Crystal; Space group; System; Method; Remark; Result
La₆PSe₃S₂; No. 12; -; r2SCAN+rVV10; -; "La 5d projected DOS at the Fermi level (states/eV per La atom) 0.70; La 4f projected DOS at the Fermi level (states/eV per La atom) 0.15; P 3p projected DOS at the Fermi level (states/eV per P atom) 0.065; Se 4p projected DOS at the Fermi level (states/eV per Se atom) 0.067; S 3p projected DOS at the Fermi level (states/eV per S atom) 0.044"
ZrGa2Al3; C2/c; -; r2SCAN meta-GGA; -; "λ_dip (reflectance) 620 nm; reflectivity at the bottom of the spectral dip 61 %"
CuTaMoO₆; No. 18; treated as non-magnetic; r2SCAN meta-GGA; -; computed minimum direct energy gap 0.37 eV
zinc-blende CdS; F-43m; -; r2SCAN meta-GGA; -; "max. thickness-shear k² 4.0 %; maximum effective transverse piezoelectric stress constant of a clamped thin film 0.33 C/m²; maximum energy harvesting figure of merit 1.3 GPa"
Ca₃Mg₇In₄; No. 12; -; r2SCAN meta-GGA; -; resistivity–mean free path product along the worst axis 28.2 ×10⁻¹⁶ Ω m²
Sr₂Ti₆O₁₃; No. 12; -; r2SCAN+U; -; bulk modulus B0 134 GPa
SnPtS2Se2; P2/m; -; SCAN+rVV10; -; computed VBM–CBM gap 0.97 eV
K₆Si₂O₇; No. 14; vacancy on the Si sublattice, under the most favorable growth conditions for the defect; r2SCAN with HSE06 band edges; -; midgap formation energy 2.97 eV
Co5RuTe12; C2/m; -; r2SCAN+rVV10; -; formation energy from the elements -0.14 eV atom⁻¹
Cd3ZnS4; P-43m; S vacancy; HSE06 hybrid DFT; -; "(+2/0) CTL above the VBM 1.34 eV; (+2/0) CTL below the CBM 0.99 eV"
Sr₂CdUO₆; No. 14; -; r2SCAN shifted to the HSE06 gap; -; "n(0) 1.98; high-frequency relative permittivity 3.92; refractive index n (λ = 589 nm) 2.02; long-wavelength refractive-index anisotropy 0.018; birefringence value (Δn) at λ = 589 nm 0.019; Abbe number Vd 32"
Mg₂ZnN₂ (110) surface; No. 139; Mg₂ZnN₂-terminated, with Mg₂ZnN₂ beneath; r2SCAN meta-GGA; -; "Δz of surface Mg (positive away from the slab center) -0.07 angstrom; Δz of surface Zn (positive away from the slab center) 0.21 angstrom; Δz of surface N (positive away from the slab center) 0.01 angstrom"
Ba2MgGe2O7; P-421m; -; r2SCAN meta-GGA; -; "Pugh's ductility index (B/G) 2.20; longitudinal speed of sound 5.25 km/s; transverse elastic wave velocity vt 2.79 km/s; average speed of sound 3.12 km/s; ΘD 366 K; glass limit of κ_lat 0.94 W/m·K"
2H-NbS2; P63/mmc; +2.4% biaxial strain in the (0001) plane; r2SCAN+D3(BJ); -; lowest zone-centre optic mode frequency (negative when imaginary) 33.78 1/cm
PbGe₄S₃Te₂; No. 107; -; SevenNet-0 (machine-learned potential); without LO-TO splitting; highest-frequency Γ mode without LO–TO splitting 242 1/cm
NiPd2O3; Cccm; -; r2SCAN+U; -; average volume per atom 12.0 Å3/atom